Calculations on Rb2Li2PuTe4 (space group C2/m) with r2SCAN+rVV10 yield a hull distance of 12 meV per atom, an E_coh per atom of 3.33 eV per atom, a mass density of 5.22 g/cm³ and a ΔH_f (incl. SOC) of -1.256 eV per atom.